DFT results

GeO4PbSr (P2_12_12_1) (T/K = 600) was studied in DFT (r2SCAN), where its cubic force at classical thermal amplitudes (% of harmonic) equals 24, its four-phonon share of heat-carrying phonon scattering in per cent equals 19 and its percent of lattice heat conduction due to interband phonon tunneling equals 43.
Electrons in DyAuPb (F-43m) was studied in hybrid DFT (HSE06), where its S at carrier concentration 1e+18 cm⁻³ and T = 300 K equals -64 uV/K, its S at carrier concentration 1e+19 cm⁻³ and T = 300 K equals -193 uV/K, its S at carrier concentration 1e+20 cm⁻³ and T = 300 K equals -130 uV/K and its S at carrier concentration 1e+21 cm⁻³ and T = 300 K equals -30 uV/K.